DFT results

r2SCAN meta-GGA predicts that a (012) slab of Mn3CoB4 [Pm] (top layer 2 B, then MnCo) has a WF of 5.0 eV.
r2SCAN meta-GGA predicts that MgIrGa4 [Pmma] has a maximum ρλ over the transport axes of 34.7 ×10⁻¹⁶ Ω m².
r2SCAN meta-GGA predicts that Sr4Ir [Fdd2] has a calculated energy gap including spin-orbit interaction of 0.00 eV.
HSE06 hybrid DFT predicts that a (110) slab of Ag2Ga2Te3Se [C2] (top layer Te, then Ga, Te and Ga, from the bulk band edges) has a VBM depth below vacuum of 5.5 eV.
r2SCAN meta-GGA gives Pd6BiSe [R-3m] an elastic constant C11 of 172 GPa, an elastic constant C12 of 137 GPa, an elastic constant C13 of 100 GPa, an elastic constant C33 of 228 GPa, an elastic constant C44 of 17.3 GPa and an elastic constant C14 of -13.1 GPa.
r²SCAN+rVV10 predicts that Ni2Te3 [R-3m] has a 450 nm reflectance of 54 %, a 550 nm reflectance of 62 %, a 633 nm reflectance of 66 % and a 650 nm reflectance of 67 %.
r2SCAN meta-GGA gives cubic cesium lead fluoride [Pm-3m] a modulus of elasticity in shear of 18.0 GPa, a Young's modulus E of 47.7 GPa, a Poisson coefficient of 0.33, a crystallographic density D_x of 5.84 g/cm3, a bulk modulus B of 45.9 GPa and a Ranganathan–Ostoja-Starzewski anisotropy index of 2.2. Experiment gives it a density of 6 g/cm³.
r2SCAN meta-GGA predicts that Ni3Cu [P4/mmm] has a first moment of the normalized nickel partial phonon density of states of 210 cm⁻¹ and a first moment of the normalized copper partial phonon density of states of 190 cm⁻¹.
r2SCAN meta-GGA predicts that V6Sn2C [P-62m] has an enthalpy of formation of -0.2 eV atom⁻¹.
HSE06 hybrid DFT gives Li3CuCl4 [R3m] an a-axis length of 3.872 Å, a cell length c of 37.79 Å, a crystallographic density D_x of 2.296 g/cm3 and an average nearest-neighbor distance ⟨d_NN⟩ of 2.364 Å.
DFT (PBEsol) gives Ti2HgI3Br [Cm] a highest phonon frequency at q = 0 for the cell used in the calculation of 292.7 cm⁻¹ and an energy relative to the composition-weighted average of Ti2HgBr4 and Ti2HgI4 in their C2/m forms of 12.77 meV per atom.
r²SCAN and HSE06 predicts that TlV5S8 [Cm] (remark: signs depend on the cell's orientation) has an e31 coefficient of 0.11 C/m², an e32 coefficient of 0.02 C/m², an e33 coefficient of -0.10 C/m² and an e35 coefficient of -0.13 C/m².